crystal & symmetry & experiment & method & remark & E$_{f}$ [eV per atom] \\
\hline
RbMn3AlO8 & Cm & - & r2SCAN+U & - & -2.23 \\
GeInTi$_{2}$ & P4/mmm, No. 123 & - & AM05 & doubtful: it includes the strain energy of another functional's geometry & -0.38 \\
NRuTa$_{3}$ & Cmcm, No. 63 & - & r²SCAN & - & -0.71 \\
ICl & P21/c & formation enthalpy -35 kJ/mol (monoclinic) & rVV10 & - & -0.53 \\
MnRhPtAl & F-43m & - & RPA@PBEsol & doubtful: it includes the strain energy of another functional's geometry & -0.80 \\
B8O & C2/m & - & r²SCAN & - & -0.56 \\
CrFe$_{4}$Mn$_{2}$ & P1, No. 1 & - & r²SCAN & - & 0.09 \\
MnCu4In & P63mc & - & r²SCAN & - & -0.06 \\
Ir$_{2}$Nb$_{3}$Ti$_{3}$ & Pmm2, No. 25 & - & HSE06 & - & -0.62 \\
Cd$_{2}$Cl$_{7}$Cs$_{3}$ & I4/mmm, No. 139 & - & r2SCAN+rVV10 & - & -1.95 \\
Ni3AuN & Pm-3m & - & r²SCAN & - & -0.04 \\
GeIr$_{2}$O$_{7}$ & Pnna, No. 52 & - & r2SCAN+rVV10 & - & -1.09 \\
Ba$_{2}$CuGa$_{3}$Zn$_{4}$ & P$\bar{4}$m2, No. 115 & - & r²SCAN & - & -0.30 \\
O$_{26}$Sn$_{4}$Ti$_{9}$ & P4$_{2}$/mnm, No. 136 & - & B3LYP & - & -2.81 \\
Cl$_{2}$OOs & Immm, No. 71 & - & r2SCAN+rVV10 & - & -0.89 \\
BaCuF$_{7}$Ni & C2, No. 5 & - & r2SCAN+U & - & -2.68 \\
Ni5Pd3Cu4Sn4 & Pmmm & - & r²SCAN & - & -0.13 \\
CsMnBi & P4/nmm & - & r2SCAN+rVV10 & - & -0.40 \\
Cu$_{2}$O$_{24}$P$_{6}$SnV$_{3}$ & P1, No. 1 & - & r2SCAN+U & - & -2.27 \\
CSi$_{2}$Sn$_{7}$ & R3m, No. 160 & - & MS2 & doubtful: it includes the strain energy of another functional's geometry & 0.59 \\
BaZn7O8 & P3m1 & - & HSE06 & - & -1.58 \\
Ta4Cr3 & P6/mmm & - & PET-OMat-S (machine-learned potential) & - & -0.05 \\
HMgRaSb & P3m1, No. 156 & - & PET-MAD-S 1.6 (machine-learned potential) & - & -0.81 \\
O$_{3}$PdSr$_{2}$ & Immm, No. 71 & - & r²SCAN & - & -2.28 \\